Simulation summary

Within HSE06, NiTe2O5 (Pnma) is found to have a maximum absolute local magnetic moment on Ni (atomic-sphere integration) of 1.72 μ_B.
Within r²SCAN+rVV10 shifted to the HSE06 gap, C28H12F4I2N2 (P-1) is found to have a theoretical energy difference ΔE (absorption onset minus band gap) of 0.00 eV, a direct absorption onset at α = 10 μm⁻¹ of 2.72 eV, an absorption coefficient at 589 nm from direct transitions of 0.00 per μm and an ideal PCE at 0.5 μm absorber thickness (direct transitions only) of 10.9 %.
Within r²SCAN, ScPS (P4/nmm) (fixed ScAsS cell) (remark: doubtful) is found to have a lowest optical-branch frequency at the BZ center (negative for an imaginary mode) of -440.5 cm^-1.
Within r²SCAN, Ba2Ta15O32 (R-3) (absolute temperature 600 K) (remark: metallic, and in good metals electrons carry most of the heat; the lattice part leaves out scattering by electrons, so may be too high) is found to have a lattice thermal conductivity (kL) of 1.4 W/mK, a phonon thermal conductivity of the isotopically pure crystal of 1.4 W/mK, a κL at 100 nm grain size of 1.2 W/mK, a phononic thermal diffusivity of 0.46 mm²/s, a constant-volume heat capacity of 3.01 MJ/(m³ K) and a heat-capacity-weighted phonon–phonon linewidth in per cent of frequency of 4.4.
Within Boltzmann equation in r²SCAN, Nd3NTe3 (Pnma) is found to have a ratio of coherence conductivity κc to total lattice thermal conductivity κL at 300 K (BTE with the r2SCAN functional) of 9.03 %, a r2SCAN Boltzmann-transport lattice thermal conductivity anisotropy (highest/lowest direction) at 300 K of 2.43, a 300 K lattice thermal conductivity (LTC) in the lowest-κ direction from r2SCAN Boltzmann transport calculations of 0.90 W/mK, a mean ratio of phonon line width to phonon frequency at 300 K (DFT-BTE, r2SCAN) of 1.86 % and a lattice thermal conductivity (κxx + κyy + κzz)/3 at 300 K in r2SCAN of 1.33 W/mK.
Within r²SCAN+rVV10, Ag8AuTe6 (R-3) is found to have an Ag 4d PDOS at EF (states/eV/Ag atom) of 0.071, an Au 5d PDOS at EF (states/eV/Au atom) of 0.44, a Te 5s PDOS at EF (states/eV/Te atom) of 0.012 and a Te 5p PDOS at EF (states/eV/Te atom) of 0.69.
HfMnAs2 (P-3m1) was studied in r²SCAN, where its volume-normalised absorption cross-section of a small spherical particle in water over 400–700 nm equals 17 μm²/μm³ and its volume-normalised absorption cross-section of a small spherical particle in water over 700–1350 nm equals 5.7 μm²/μm³.
Within r²SCAN, Sc3Au2In3 (P-62m) is found to have an average volume per atom of 21.1 A^3/atom.
Within r²SCAN with HSE06 band edges, nitrogen on the selenium site in orthorhombic Cu2CdGeSe4 (Wyck. 2a, frac. coords. 0 0.7 0.36, most defect-favoring growth limit) is found to have a formation energy with the Fermi level at midgap of 2.68 eV.
Within r²SCAN + spin-orbit coupling, holes in BaZr2O5 (C2/m) is found to have a (S²σ/τ)_max at T = 300 K of 4.7 ×10¹⁰ W/(m K² s), a (S²σ/τ)_max at T = 600 K of 9.3 ×10¹⁰ W/(m K² s) and a (S²σ/τ)_max at T = 900 K of 17 ×10¹⁰ W/(m K² s).
Within r²SCAN+rVV10 with HSE06 band edges, S on Hg's site in HgCdS2 (Pna21) is found to have a zero-phonon energy for electron capture at a centre of charge +1 of 0.76 eV, a Franck-Condon shift dFC for capture of an electron by a center of charge +1 of 0.58 eV, an average phonon energy for electron capture in charge state +1 of 20 meV, a lower limit on the Huang–Rhys factor for electron capture by a center of charge +1 of 29.2 and a classical energy barrier to non-radiative electron capture by the defect in charge state +1 of 0.01 eV.
amorphous Si58B21Ca21 oxynitride with 29% N was studied in r²SCAN+rVV10 (remark: a learned potential made the glass), where its average B Born effective charge Z* equals 2.07 e, its average Ca Born effective charge Z* equals 2.38 e, its average N Born effective charge Z* equals -2.11 e, its average O Born effective charge Z* equals -1.80 e and its average Si Born effective charge Z* equals 3.19 e.